When MgZnGe2As4 [Pc] is calculated with PET-OMat-S (machine-learned potential), the minimum optical phonon frequency ω_min at the Γ point (imaginary modes negative) is 48.02 1/cm.
We ran PBEsol on SrIr3B2 [P6/mmm] and found that its minimum optical phonon frequency ω_min at the Γ point (imaginary modes negative) is 95.07 1/cm, its e-ph resistivity at 300 K (I ∥ ab) is 12.26 μΩ cm, its c-axis electron-phonon resistivity at 300 K is 12.78 μΩ cm, its electron-phonon coupling constant λ is 0.198 and its electron MFP at 300 K is 20.32 nm.
We ran HSE06 on Li3PTe4 [P-43m] and found that its minimum optical phonon frequency ω_min at the Γ point (imaginary modes negative) is 42.94 1/cm.
When Cs3SO4F [I4/mcm] is calculated with SevenNet-0 (machine-learned potential), the minimum optical phonon frequency ω_min at the Γ point (imaginary modes negative) is 19.71 1/cm.
We ran PBEsol on InB3N4 [P-4m2] and found that its minimum optical phonon frequency ω_min at the Γ point (imaginary modes negative) is 148.5 1/cm.
When Cu4P2BrCl [I-4] is calculated with MACE-MPA-0 (machine-learned potential), the minimum optical phonon frequency ω_min at the Γ point (imaginary modes negative) is 28.00 1/cm.
We ran SG4 on Ga2Al3As5 [R3m] and found that its minimum optical phonon frequency ω_min at the Γ point (imaginary modes negative) is 46.38 1/cm.
We ran HSE06 on BaCoAsO6 [P312] and found that its minimum optical phonon frequency ω_min at the Γ point (imaginary modes negative) is 92.14 1/cm.
We ran r2SCAN on WP2 [C2/m] (-1.5% uniaxial strain along [100]) and found that its minimum optical phonon frequency ω_min at the Γ point (imaginary modes negative) is 138.9 1/cm.
We ran r2SCAN on In3AlSe6 [R3] and found that its minimum optical phonon frequency ω_min at the Γ point (imaginary modes negative) is 53.69 1/cm.
When Sn3Pb3S2Se4 [C2] is calculated with r2SCAN, the minimum optical phonon frequency ω_min at the Γ point (imaginary modes negative) is -37.51 1/cm.
When FeSi-type RuSi [P213] ((111) in-plane biaxial strain of -3%) is calculated with PET-MAD-S 1.6 (machine-learned potential), the minimum optical phonon frequency ω_min at the Γ point (imaginary modes negative) is 124.9 1/cm.
When gamma TiAl is calculated with rev-vdW-DF2, the minimum optical phonon frequency ω_min at the Γ point (imaginary modes negative) is 257.0 1/cm.
We ran PBEsol on Ni2Sn3 [P-3m1] and found that its minimum optical phonon frequency ω_min at the Γ point (imaginary modes negative) is 72.89 1/cm.
We ran SevenNet-0 (machine-learned potential) on La3Ni4Si2 [C2/m] and found that its minimum optical phonon frequency ω_min at the Γ point (imaginary modes negative) is 40.00 1/cm.
We ran MACE-MPA-0 (machine-learned potential) on MnGaAl2 [I4/mmm] and found that its minimum optical phonon frequency ω_min at the Γ point (imaginary modes negative) is 150.1 1/cm.
When Cs4Sn3PbSb4 [P3m1] ((10-10) in-plane biaxial strain of -2.4%) is calculated with SevenNet-0 (machine-learned potential), the minimum optical phonon frequency ω_min at the Γ point (imaginary modes negative) is 21.44 1/cm.
We ran r2SCAN+D3(BJ) on In2S2Se [R-3m] and found that its minimum optical phonon frequency ω_min at the Γ point (imaginary modes negative) is -51.35 1/cm.
We ran PBEsol on half-Heusler HfPtGe [F-43m] (+1.2% strain applied along the [001] axis) and found that its minimum optical phonon frequency ω_min at the Γ point (imaginary modes negative) is 168.8 1/cm, its orientation-averaged phonon thermal conductivity at 300 K is 17.95 W m-1 K-1, its in-plane (⊥ c) lattice thermal conductivity at 300 K is 17.95 W m-1 K-1, its c-axis lattice thermal conductivity at 300 K is 17.95 W m-1 K-1 and its isotropic average of the lattice thermal conductivity tensor at 300 K in the absence of isotopic disorder is 18.48 W m-1 K-1.
We ran HISS on LuCo2Ge2 [I4/mmm] (-3% strain applied along the [001] axis) and found that its minimum optical phonon frequency ω_min at the Γ point (imaginary modes negative) is 120.0 1/cm.
When Ga2Se2Te [R-3m] ((0001)-plane biaxial strain: +1%, cell clamped out of plane) is calculated with LDA, the minimum optical phonon frequency ω_min at the Γ point (imaginary modes negative) is -41.78 1/cm.
When CuSbTe [Pmn21] is calculated with PBEsol, the minimum optical phonon frequency ω_min at the Γ point (imaginary modes negative) is 49.84 1/cm, the electron-phonon coupling constant λ is 0.516 and the electron MFP at 300 K is 6.865 nm.
We ran PBEsol on TiPtHg [P4/nmm] (+3.6% shear, axes [100] and [001]) and found that its minimum optical phonon frequency ω_min at the Γ point (imaginary modes negative) is 46.28 1/cm.
When Zr2MoAu [Fm-3m] ((001) in-plane biaxial strain of +2%) is calculated with HSE06, the minimum optical phonon frequency ω_min at the Γ point (imaginary modes negative) is 119.1 1/cm.
When InGa4P3As2 [R3m] (+1% strain applied along the [11-20] axis) is calculated with PBEsol, the minimum optical phonon frequency ω_min at the Γ point (imaginary modes negative) is 42.20 1/cm.
We ran r2SCAN on Ga2NAs [P-4m2] and found that its minimum optical phonon frequency ω_min at the Γ point (imaginary modes negative) is 119.3 1/cm.
We ran PBEsol on MnAsSe [P21/c] and found that its minimum optical phonon frequency ω_min at the Γ point (imaginary modes negative) is 85.99 1/cm.
We ran MEAM (force field) on Cr3Fe [P63/mmc] and found that its minimum optical phonon frequency ω_min at the Γ point (imaginary modes negative) is 91.98 1/cm.
When Ge8SiC [Imm2] is calculated with PET-OMAD-S (machine-learned potential), the minimum optical phonon frequency ω_min at the Γ point (imaginary modes negative) is 58.57 1/cm.
When AgSbF6 [R-3] (under 6 GPa pressure) is calculated with HSE06, the minimum optical phonon frequency ω_min at the Γ point (imaginary modes negative) is 84.80 1/cm.
When Cd2Sn2AsSb3 [C2] (-1.5% uniaxial strain along [100]) is calculated with r2SCAN, the minimum optical phonon frequency ω_min at the Γ point (imaginary modes negative) is 35.36 1/cm.
We ran PBEsol on Sr2Bi2O2Te3 [C2/m] and found that its minimum optical phonon frequency ω_min at the Γ point (imaginary modes negative) is 46.23 1/cm.